Calculated properties

formula	space group	system	theory	result
intermetallic TiTaW2	#216	-	DFT (r2SCAN)	lowest optical phonon at the zone centre (negative if imaginary) 141.9 cm⁻¹; mean linear thermal expansion coefficient at 300 K 5.935 10⁻⁶/K; mean Grüneisen parameter at 300 K 1.675; heat capacity at constant pressure at 300 K 98.32 J/(mol K); entropy at 298.15 K 138.32 J/(mol K)
La6GeAs2Te3	C2/m	-	r²SCAN+rVV10	energy above hull 1 meV/atom; cohesive energy 5.37 eV/atom; states at Fermi level 0.38 per eV per atom; unenhanced Sommerfeld coefficient 10.9 mJ/(mol K²); density 6.26 g/cm³; formation energy with spin-orbit coupling -1.778 eV/atom
Y2Au3InAl4	P-4m2	-	DFT (r2SCAN)	energy above hull 21 meV/atom; cohesive energy 4.23 eV/atom; states at Fermi level 0.31 per eV per atom; unenhanced Sommerfeld coefficient 7.4 mJ/(mol K²); density 8.23 g/cm³; formation energy with spin-orbit coupling -0.734 eV/atom
nickel manganese chromium oxide NiMnCr2O6	#146	-	r²SCAN+U	isochoric heat capacity (50 K) 9 J/(mol K); isochoric heat capacity (100 K) 46 J/(mol K); isochoric heat capacity (200 K) 128 J/(mol K); isochoric heat capacity (298 K) 178 J/(mol K); isochoric heat capacity (600 K) 228 J/(mol K); isochoric heat capacity (1000 K) 241 J/(mol K)
HfPtCu	I4mm	-	DFT (r2SCAN)	energy above hull 37 meV/atom; cohesive energy 6.10 eV/atom; states at Fermi level 0.33 per eV per atom; unenhanced Sommerfeld coefficient 2.31 mJ/(mol K²); density 15.03 g/cm³; formation energy with spin-orbit coupling -0.780 eV/atom
La3FeC3	Cmcm	(100) surface, 8.6 Å film	PBEsol+DMFT	electronic heat capacity coefficient γ 34.090 mJ/(mol K²)
HfNbSi2C4	#156	-	PBEsol+DMFT	electronic heat capacity coefficient γ 8.624 mJ/(mol K²)
molybdenum tungsten titanium silicide MoWTi2Si4	#25	-	PBEsol+DMFT	electronic heat capacity coefficient γ 9.776 mJ/(mol K²)
La3SbTe2	#164	-	r²SCAN+rVV10	energy above hull 7 meV/atom; cohesive energy 5.18 eV/atom; states at Fermi level 0.52 per eV per atom; unenhanced Sommerfeld coefficient 7.38 mJ/(mol K²); density 6.44 g/cm³; formation energy with spin-orbit coupling -1.759 eV/atom
intermetallic YSc2Au4Zn	#166	-	DFT (r2SCAN)	energy above hull 78 meV/atom; cohesive energy 4.16 eV/atom; states at Fermi level 0.39 per eV per atom; unenhanced Sommerfeld coefficient 7.28 mJ/(mol K²); density 10.91 g/cm³; formation energy with spin-orbit coupling -0.773 eV/atom
indium bismuth antimonide In8Bi7Sb	#216	-	r²SCAN+rVV10, harmonic	ratio of the lowest phonon gap's upper edge to its lower (1 if there is no gap) by r2SCAN 1.16; zero-point energy by r2SCAN 18.1 meV per atom; vibrational entropy at 298 K by r2SCAN 794 J/(mol K)
magnesium iridium silicide Mg2Ir12Si7	#174	-	DFT (r2SCAN)	energy above hull 24 meV/atom; cohesive energy 6.43 eV/atom; states at Fermi level 0.25 per eV per atom; unenhanced Sommerfeld coefficient 12.2 mJ/(mol K²); density 13.85 g/cm³; formation energy with spin-orbit coupling -0.618 eV/atom
D022 vanadium trialuminide (VAl3)	#139	applied [100]–[001] shear of +3.6%	PBEsol+DMFT	electronic heat capacity coefficient γ 3.100 mJ/(mol K²)
Fe5B2P	#140	-	DFT (r2SCAN)	isochoric heat capacity (50 K) 16.0 J/(mol K); isochoric heat capacity (100 K) 67.2 J/(mol K); isochoric heat capacity (200 K) 132.8 J/(mol K); isochoric heat capacity (298 K) 161.6 J/(mol K); isochoric heat capacity (600 K) 188.0 J/(mol K); isochoric heat capacity (1000 K) 195.2 J/(mol K)
ZrMnGa5	P4/mmm	-	DFT (r2SCAN)	energy above hull 33 meV/atom; cohesive energy 3.65 eV/atom; states at Fermi level 0.27 per eV per atom; unenhanced Sommerfeld coefficient 4.48 mJ/(mol K²); density 7.06 g/cm³
Hf2Ni2Au	P4/mbm	-	PBEsol+DMFT	electronic heat capacity coefficient γ 5.995 mJ/(mol K²)
intermetallic CrRh4	#87	-	PBEsol+DMFT	electronic heat capacity coefficient γ 32.360 mJ/(mol K²)
intermetallic Ba3SrAu	#221	-	DFT (r2SCAN)	energy above hull 24 meV/atom; cohesive energy 2.60 eV/atom; states at Fermi level 0.68 per eV per atom; unenhanced Sommerfeld coefficient 8.00 mJ/(mol K²); density 4.17 g/cm³; formation energy with spin-orbit coupling -0.333 eV/atom
intermetallic Mg3VCoNi	#216	double counting: fixed, bands: r2scan, kelvin: 600	r²SCAN+DMFT at 600 K with a fixed double counting	magnetic ions' share of the states at the poorer edge of the gap by DMFT, taken as 0 if there is no gap or a wide band sets it 0.00 %; electronic heat capacity coefficient by DMFT 15.6 mJ/(mol K²)
La6RhIrPt2	R3	-	DFT (r2SCAN)	energy above hull 46 meV/atom; cohesive energy 5.61 eV/atom; states at Fermi level 0.73 per eV per atom; unenhanced Sommerfeld coefficient 17.3 mJ/(mol K²); density 8.12 g/cm³; formation energy with spin-orbit coupling -0.829 eV/atom
cobalt silicide Co3Si	#221	-	DFT (r2SCAN)	energy above hull 115 meV/atom; cohesive energy 4.84 eV/atom; states at Fermi level 0.75 per eV per atom; unenhanced Sommerfeld coefficient 7.12 mJ/(mol K²); density 7.83 g/cm³
rubidium cerium cobalt sulfide RbCeCoS3	#63	-	r²SCAN+rVV10	energy above hull 14 meV/atom; cohesive energy 4.80 eV/atom; states at Fermi level 0.35 per eV per atom; unenhanced Sommerfeld coefficient 4.98 mJ/(mol K²); density 4.12 g/cm³
platinum gallium germanide Pt8Ga2Ge	#12	-	DFT (r2SCAN)	energy above hull 72 meV/atom; cohesive energy 5.39 eV/atom; states at Fermi level 0.42 per eV per atom; unenhanced Sommerfeld coefficient 10.9 mJ/(mol K²); density 17.18 g/cm³; formation energy with spin-orbit coupling -0.352 eV/atom
lanthanum indium tin sulfide LaIn4SnS8	#160	-	r²SCAN+rVV10	energy above hull 135 meV/atom; cohesive energy 3.98 eV/atom; states at Fermi level 0.17 per eV per atom; unenhanced Sommerfeld coefficient 5.5 mJ/(mol K²); density 4.44 g/cm³; formation energy with spin-orbit coupling -0.912 eV/atom